r2SCAN shifted to the HSE06 gap gives MnOPSi (space group Pmc2$_1$, no. 26) a calculated onset above band gap of 0.68 eV, an onset of direct absorption at 10 per μm of 1.28 eV, a direct absorption at 589 nm of 16 per μm and an efficiency of an ideal solar cell 0.5 μm thick by direct absorption of 7.7 %.
r2SCAN shifted to the HSE06 gap gives TiP2S6 (space group Fdd2) a calculated onset above band gap of 0.03 eV, an onset of direct absorption at 10 per μm of 2.46 eV, a direct absorption at 589 nm of 0.00 per μm and an efficiency of an ideal solar cell 0.5 μm thick by direct absorption of 14.1 %.
r2SCAN+rVV10 shifted to the HSE06 gap gives Y2Te3 (space group R-3) a calculated onset above band gap of 0.37 eV, an onset of direct absorption at 10 per μm of 2.30 eV, a direct absorption at 589 nm of 3.4 per μm and an efficiency of an ideal solar cell 0.5 μm thick by direct absorption of 19.0 %.
r2SCAN shifted to the HSE06 gap+SOC gives Cs3Ag2I2Br3 (space group I4/mmm) a calculated onset above band gap of 1.59 eV, an onset of direct absorption at 10 per μm of 4.35 eV, a direct absorption at 589 nm of 0.00 per μm and an efficiency of an ideal solar cell 0.5 μm thick by direct absorption of 0.5 %.
r2SCAN shifted to the HSE06 gap gives MgMoO$_6$Ti (space group P4$_2$nm, no. 102) a calculated onset above band gap of 0.50 eV, an onset of direct absorption at 10 per μm of 3.18 eV, a direct absorption at 589 nm of 0.00 per μm and an efficiency of an ideal solar cell 0.5 μm thick by direct absorption of 3.5 %.
r2SCAN+U shifted to the HSE06 gap predicts that Ba$_2$Fe$_3$LaO$_9$ (space group P-3m1, no. 164) has a calculated onset above band gap of 0.07 eV, an onset of direct absorption at 10 per μm of 0.69 eV, a direct absorption at 589 nm of 34 per μm and an efficiency of an ideal solar cell 0.5 μm thick by direct absorption of 18.6 %.
r2SCAN shifted to the HSE06 gap+SOC predicts that NpRb$_2$S$_6$Tl$_3$ (space group C2/m, no. 12) has a calculated onset above band gap of 0.09 eV, an onset of direct absorption at 10 per μm of 2.21 eV, a direct absorption at 589 nm of 9.3 per μm and an efficiency of an ideal solar cell 0.5 μm thick by direct absorption of 27.9 %.
r2SCAN+rVV10 shifted to the HSE06 gap predicts that Mg$_4$Se$_3$Te (space group R3m, no. 160) has a calculated onset above band gap of 0.95 eV, an onset of direct absorption at 10 per μm of 4.56 eV, a direct absorption at 589 nm of 0.00 per μm and an efficiency of an ideal solar cell 0.5 μm thick by direct absorption of 4.1 %.
r2SCAN shifted to the HSE06 gap gives Na2CaRuO4 (space group Imma) a calculated onset above band gap of 0.69 eV, an onset of direct absorption at 10 per μm of 3.27 eV, a direct absorption at 589 nm of 0.00 per μm and an efficiency of an ideal solar cell 0.5 μm thick by direct absorption of 3.5 %.
r2SCAN shifted to the HSE06 gap gives Ag$_2$F$_{11}$Sr (space group I4/mcm, no. 140) a calculated onset above band gap of 0.02 eV, an onset of direct absorption at 10 per μm of 1.86 eV and an efficiency of an ideal solar cell 0.5 μm thick by direct absorption of 25.6 %.
r2SCAN shifted to the HSE06 gap predicts that Be$_2$SeTe (space group P-4m2, no. 115) has a calculated onset above band gap of 1.08 eV, an onset of direct absorption at 10 per μm of 4.96 eV, a direct absorption at 589 nm of 0.00 per μm and an efficiency of an ideal solar cell 0.5 μm thick by direct absorption of 2.3 %.
r2SCAN+rVV10 shifted to the HSE06 gap predicts that AgLi$_2$S$_4$V (space group P-42m, no. 111) has a calculated onset above band gap of 0.46 eV, an onset of direct absorption at 10 per μm of 2.87 eV, a direct absorption at 589 nm of 0.00 per μm and an efficiency of an ideal solar cell 0.5 μm thick by direct absorption of 6.2 %.
r2SCAN+rVV10 shifted to the HSE06 gap predicts that AmBr2F (space group Cm) has a calculated onset above band gap of 0.03 eV, an onset of direct absorption at 10 per μm of 2.64 eV, a direct absorption at 589 nm of 0.00 per μm and an efficiency of an ideal solar cell 0.5 μm thick by direct absorption of 10.9 %.
r2SCAN shifted to the HSE06 gap predicts that GaPtS (space group P2$_1$, no. 4) has a calculated onset above band gap of 0.10 eV, an onset of direct absorption at 10 per μm of 1.04 eV, a direct absorption at 589 nm of 30 per μm and an efficiency of an ideal solar cell 0.5 μm thick by direct absorption of 18.7 %.
r2SCAN shifted to the HSE06 gap predicts that CaIn$_2$O$_6$Pb (space group R3, no. 146) has a calculated onset above band gap of 0.41 eV, an onset of direct absorption at 10 per μm of 3.37 eV, a direct absorption at 589 nm of 0.00 per μm and an efficiency of an ideal solar cell 0.5 μm thick by direct absorption of 7.1 %.
r2SCAN+rVV10 shifted to the HSE06 gap gives InNaPo$_2$ (space group I4/mcm, no. 140) a calculated onset above band gap of 0.67 eV, an onset of direct absorption at 10 per μm of 1.93 eV, a direct absorption at 589 nm of 27 per μm and an efficiency of an ideal solar cell 0.5 μm thick by direct absorption of 13.8 %.
r2SCAN+rVV10 shifted to the HSE06 gap gives NiP2S6 (space group C2) a calculated onset above band gap of 0.14 eV, an onset of direct absorption at 10 per μm of 1.40 eV, a direct absorption at 589 nm of 41 per μm and an efficiency of an ideal solar cell 0.5 μm thick by direct absorption of 27.5 %.
r2SCAN+U shifted to the HSE06 gap gives perovskite CrO$_3$Pu a calculated onset above band gap of 0.23 eV, an onset of direct absorption at 10 per μm of 3.13 eV, a direct absorption at 589 nm of 0.00 per μm and an efficiency of an ideal solar cell 0.5 μm thick by direct absorption of 7.6 %.
r2SCAN+rVV10 shifted to the HSE06 gap gives FeMnTe$_2$ (space group P-4m2, no. 115) a calculated onset above band gap of 0.42 eV and an onset of direct absorption at 10 per μm of 2.04 eV.
r2SCAN+U shifted to the HSE06 gap gives CrLa$_2$MnO$_6$ (space group P-1, no. 2) a calculated onset above band gap of 0.43 eV, an onset of direct absorption at 10 per μm of 4.58 eV, a direct absorption at 589 nm of 0.00 per μm and an efficiency of an ideal solar cell 0.5 μm thick by direct absorption of 4.4 %.
r2SCAN+rVV10 shifted to the HSE06 gap gives EuLuAgTe3 (space group Cmcm) a calculated onset above band gap of 0.26 eV, an onset of direct absorption at 10 per μm of 3.25 eV, a direct absorption at 589 nm of 4.4 per μm and an efficiency of an ideal solar cell 0.5 μm thick by direct absorption of 25.2 %.
r2SCAN+rVV10 shifted to the HSE06 gap gives Ag5PtCl12 (space group P-1) a calculated onset above band gap of 0.05 eV, an onset of direct absorption at 10 per μm of 1.35 eV, a direct absorption at 589 nm of 10 per μm and an efficiency of an ideal solar cell 0.5 μm thick by direct absorption of 31.1 %.
r2SCAN shifted to the HSE06 gap+SOC predicts that Br$_3$Cl$_4$Pb$_2$Rb$_3$ (space group Imm2, no. 44) has a calculated onset above band gap of 0.01 eV, an onset of direct absorption at 10 per μm of 3.10 eV, a direct absorption at 589 nm of 0.00 per μm and an efficiency of an ideal solar cell 0.5 μm thick by direct absorption of 18.4 %.
r2SCAN shifted to the HSE06 gap predicts that K$_2$LiP$_2$Ti (space group Ibam, no. 72) has a calculated onset above band gap of 0.10 eV, an onset of direct absorption at 10 per μm of 2.79 eV, a direct absorption at 589 nm of 0.91 per μm and an efficiency of an ideal solar cell 0.5 μm thick by direct absorption of 21.0 %.
r2SCAN+U shifted to the HSE06 gap predicts that Ba$_2$MnO$_6$Ru (space group C2/m, no. 12) has a calculated onset above band gap of 0.03 eV, an onset of direct absorption at 10 per μm of 2.03 eV, a direct absorption at 589 nm of 13 per μm and an efficiency of an ideal solar cell 0.5 μm thick by direct absorption of 31.3 %.
r2SCAN+rVV10 shifted to the HSE06 gap gives BaAgAsTe3 (space group P21/m) a calculated onset above band gap of 0.81 eV, an onset of direct absorption at 10 per μm of 1.87 eV, a direct absorption at 589 nm of 24 per μm and an efficiency of an ideal solar cell 0.5 μm thick by direct absorption of 12.0 %.
r2SCAN shifted to the HSE06 gap predicts that YSc2N3 (space group P-3m1) has a calculated onset above band gap of 0.86 eV, an onset of direct absorption at 10 per μm of 1.90 eV, a direct absorption at 589 nm of 16 per μm and an efficiency of an ideal solar cell 0.5 μm thick by direct absorption of 11.2 %.
r2SCAN shifted to the HSE06 gap predicts that PbSr$_2$ (space group Pnma, no. 62) has a calculated onset above band gap of 0.36 eV, an onset of direct absorption at 10 per μm of 1.20 eV, a direct absorption at 589 nm of 72 per μm and an efficiency of an ideal solar cell 0.5 μm thick by direct absorption of 2.9 %.
r2SCAN+rVV10 shifted to the HSE06 gap predicts that Dy$_3$K$_3$S$_8$U (space group R-3m, no. 166) (remark: 4f levels left out) has a calculated onset above band gap of 0.03 eV, an onset of direct absorption at 10 per μm of 4.59 eV, a direct absorption at 589 nm of 0.00 per μm and an efficiency of an ideal solar cell 0.5 μm thick by direct absorption of 4.9 %.
r2SCAN+rVV10 shifted to the HSE06 gap predicts that tetragonal AuYTe2 (space group P-42_1m, no. 113) has a calculated onset above band gap of 0.04 eV, an onset of direct absorption at 10 per μm of 2.17 eV, a direct absorption at 589 nm of 8.5 per μm and an efficiency of an ideal solar cell 0.5 μm thick by direct absorption of 24.3 %.
r2SCAN+rVV10 shifted to the HSE06 gap gives alpha-Rb2Te (space group Pnma) a calculated onset above band gap of 0.11 eV, an onset of direct absorption at 10 per μm of 3.62 eV, a direct absorption at 589 nm of 0.00 per μm and an efficiency of an ideal solar cell 0.5 μm thick by direct absorption of 8.7 %.
r2SCAN shifted to the HSE06 gap gives CuRhSiS4 (space group Imma) a calculated onset above band gap of 0.08 eV, an onset of direct absorption at 10 per μm of 2.37 eV, a direct absorption at 589 nm of 5.5 per μm and an efficiency of an ideal solar cell 0.5 μm thick by direct absorption of 24.5 %.